Calculated properties

crystal & symmetry & functional & remark & result \\
\hline
rocksalt UO & - & HSE06+D3 & - & total magnetic moment 2.17 μB/formula unit \\
tetragonal Ni6GaSe2 & I4mm, no. 107 & DFT (PBEsol) & - & net magnetic moment 0.00 μB per formula unit \\
RbZn2SbAs & P4/mmm & r2SCAN+rVV10 & - & net moment per formula unit 0.00 μB \\
cubic TiRuTe & F-43m, no. 216 & r2SCAN meta-GGA & - & total magnetic moment per formula unit 0.00 μB \\
monoclinic Co2PdNi6 & C2/m, no. 12 & MS-B86bl & another spin order may be lower & magnetic moment per formula unit 8.20 μB \\
tetragonal MnRh2Al & P4/mmm, no. 123 & DFT (PBEsol) & other calculations of this phase find no net moment & total spin moment per formula unit 4.07 μB \\
trigonal HfZr3W2Re6 & P3m1, no. 156 & r2SCAN meta-GGA & - & net moment per formula unit 0.00 μB \\
CsHg2MnCl8 & P-1 & r2SCAN+U+rVV10 & - & magnetic moment per formula unit 0.00 μB \\
tetragonal TiCo4Al3 & I4/mmm, no. 139 & optB88-vdW+SOC & other calculations of this phase find no net moment & net magnetic moment 0.90 μB per formula unit \\
O3-LiVO2 & - & RPBE & in its own antiferromagnetic order & magnetic moment 0.00 μB/formula unit \\
orthorhombic MnVSb2O8 & Cmmm, no. 65 & DFT (PBEsol) & other calculations of this phase find no net moment & total magnetic moment per formula unit 5.64 μB \\
β-Mn-type Mo3Re2C & - & r2SCAN meta-GGA & - & net moment per formula unit 0.00 μB \\